Calculated properties

Q: What does r²SCAN give for the 57Fe Mössbauer spectrum of LiFe3O4 (P-1)?
A: The mean isomer shift δ (vs. α-Fe) is 0.84 mm/s.